TaO2F (Imma, No. 74); r2SCAN; electron mass (along a): 0.35 m_e; electron mass (along c): 0.62 m_e; electron mass (along b): 15 m_e
monoclinic RbH2PO4 (P21/m); r2SCAN; electron mass (at 9° from c): 0.51 m_e; electron mass (across that direction): 0.50 m_e
Rb2Se3O7 (P-1, No. 2); r2SCAN; electron mass (at 15° from the normal to the ac plane): 7.4 m_e; electron mass (at 14° from [111]): 9.5 m_e; electron mass (at 13° from [10−1]): 23 m_e
thallium scandium plutonium telluride Tl3ScPu2Te6 (C2/m, No. 12); r2SCAN+rVV10; electron mass (at 5° from a): 6.2 m_e; electron mass (at 5° from the normal to the ab plane): 15 m_e; electron mass (along b): 16 m_e
Na3CuCO7P (P21/m, No. 11); r2SCAN; electron mass (along b): 9.4 m_e; electron mass (along c): 16 m_e
MnAlCl5 (C2/c); r2SCAN+U+rVV10; electron mass (at 6° from c): 1.2 m_e; electron mass (at 6° from the normal to the bc plane): 1.6 m_e; electron mass (along b): 3.2 m_e
Ba2Si3O8 (P21/c, No. 14); r2SCAN; electron mass (at 17° from c): 0.44 m_e; electron mass (at 17° from the normal to the bc plane): 0.49 m_e; electron mass (along b): 0.53 m_e
FePSe (P21/c, No. 14); r2SCAN; electron mass (at 19° from the normal to the bc plane): 1.2 m_e; electron mass (at 19° from c): 2.8 m_e; electron mass (along b): 3.4 m_e
VPbO3Cl (Pnma, No. 62); r2SCAN+rVV10; electron mass (along b): 2.0 m_e; electron mass (along c): 3.8 m_e
lanthanum zinc phosphide LaZn3P3 (P63/mmc, No. 194); r2SCAN; electron mass (in the ab plane): 0.46 m_e; electron mass (along c): 0.64 m_e
Bi4O5Br2 (P21, No. 4); r2SCAN; electron mass (along b): 0.35 m_e; electron mass (at 2° from [101]): 0.46 m_e; electron mass (at 15° from [10−1]): 2.4 m_e
C5H9NO (P21/c, No. 14); r2SCAN+rVV10; electron mass (at 3° from c): 2.3 m_e; electron mass (along b): 3.0 m_e; electron mass (at 3° from the normal to the bc plane): 3.6 m_e
Fr3RbF4 (Cmmm); r2SCAN; electron mass (along c): 0.36 m_e; electron mass (along b): 0.37 m_e; electron mass (along a): 0.38 m_e
FeOHCl (P21/c, No. 14); r2SCAN+U+rVV10; electron mass (at 3° from c): 15 m_e; electron mass (along b): 22 m_e
cesium thallium ruthenium oxide CsTlRuO4 (I-4, No. 82); r2SCAN+rVV10; electron mass (in the ab plane): 7.0 m_e
C16H14N2O2S (P-1, No. 2); r2SCAN+rVV10; electron mass (along a): 5.5 m_e
C9H11NOS (P-1); r2SCAN+rVV10; electron mass (at 17° from c): 38 m_e
rubidium sodium americium chloride Rb2NaAmCl6 (C2/m, No. 12); r2SCAN+rVV10; electron mass (at 18° from the normal to the ab plane): 14 m_e; electron mass (along b): 28 m_e
Mn3OF5 (P1, No. 1); r2SCAN+U; electron mass (at 11° from b): 1.6 m_e; electron mass (at 5° from c): 4.1 m_e
AgH4F5 (I41/a); r2SCAN; electron mass (in the ab plane): 0.65 m_e; electron mass (along c): 0.62 m_e
K2Ga2O9P2 (P-1, No. 2); r2SCAN; electron mass (at 6° from b): 0.46 m_e; electron mass (at 20° from the normal to the bc plane): 0.53 m_e; electron mass (at 3° from the normal to the ab plane): 0.63 m_e
C14H11CdClN4S (P-1); r2SCAN+rVV10; electron mass (at 13° from c): 4.8 m_e; electron mass (at 11° from a): 11 m_e; electron mass (at 5° from the normal to the ac plane): 34 m_e
rubidium cerium actinium sulfide Rb4CeAc3S8 (R-3m, No. 166); r2SCAN+rVV10; electron mass (in the ab plane): 11 m_e
C12H8Cl2N4Ni (P21/c, No. 14); r2SCAN+rVV10; electron mass (at 3° from a): 1.9 m_e; electron mass (at 3° from the normal to the ab plane): 6.4 m_e; electron mass (along b): 18 m_e